Crystal, Space group, System, Method, Result
Rb2TlGaSe6, Cm, on the lattice of K2TlGaSe6, DFT (r2SCAN), lowest optical phonon at the zone centre (negative if imaginary) 12.95 cm⁻¹
SrInAlTe₄, No. 125, -, DFT (r2SCAN), lowest optical phonon at the zone centre (negative if imaginary) 43.13 cm⁻¹; mean lattice thermal conductivity at 300 K 1.544 W/(m K); lattice thermal conductivity across the c axis at 300 K 1.136 W/(m K); lattice thermal conductivity along the c axis at 300 K 2.362 W/(m K); mean lattice thermal conductivity at 300 K with a single isotope of each element 1.559 W/(m K)
Sr₂CuZn, No. 160, +2.4% uniaxial strain along [11-20], DFT (r2SCAN), lowest optical phonon at the zone centre (negative if imaginary) 63.34 cm⁻¹
WHfO₄, No. 44, -, DFT (r2SCAN), lowest optical phonon at the zone centre (negative if imaginary) 13.15 cm⁻¹
Sn₃GeS₂Se₆, No. 156, "+1.6% biaxial strain in the (0001) plane, other dimensions held", r²SCAN+D3(BJ), lowest optical phonon at the zone centre (negative if imaginary) 14.92 cm⁻¹
trigonal Li₂ZrF₆, -, -, DFT (r2SCAN), lowest optical phonon at the zone centre (negative if imaginary) 165.3 cm⁻¹; mean electronic relative permittivity 2.267; long-wavelength refractive index (mean over directions) 1.506; birefringence (extraordinary less ordinary index) 0.009
RbNaBe₂P₂, No. 99, -, r²SCAN+D4, lowest optical phonon at the zone centre (negative if imaginary) 95.74 cm⁻¹
Y₂TeH₄, No. 166, -, DFT-PBEsol, lowest optical phonon at the zone centre (negative if imaginary) 111.8 cm⁻¹
SrZnSi, P63/mmc, on the lattice of BaZnSi, HISS, lowest optical phonon at the zone centre (negative if imaginary) 68.96 cm⁻¹
PtCu3Ag2, P-3m1, -, hybrid DFT (HSE06), lowest optical phonon at the zone centre (negative if imaginary) 39.29 cm⁻¹
Sc₅AlN₆, No. 65, -, hybrid DFT (HSE06), lowest optical phonon at the zone centre (negative if imaginary) -90.85 cm⁻¹
NaLiIn₂Se₄, No. 82, -, DFT-PBEsol, lowest optical phonon at the zone centre (negative if imaginary) 49.72 cm⁻¹; mean electronic relative permittivity 5.683; long-wavelength refractive index (mean over directions) 2.384; birefringence (extraordinary less ordinary index) 0.090
BaCaAgBi, No. 216, -, MACE-MPA-0 (machine-learned potential), lowest optical phonon at the zone centre (negative if imaginary) 61.01 cm⁻¹
CO₂ phase III, -, -, r²SCAN+D3(BJ), lowest optical phonon at the zone centre (negative if imaginary) 61.05 cm⁻¹
Hf₃V₂In, No. 65, -, DFT (r2SCAN), lowest optical phonon at the zone centre (negative if imaginary) 42.58 cm⁻¹
SrCaZrPbO6, R3, -1.6% uniaxial strain along [1-100], DFT (r2SCAN), lowest optical phonon at the zone centre (negative if imaginary) 106.2 cm⁻¹; mean electronic relative permittivity 4.523; long-wavelength refractive index (mean over directions) 2.127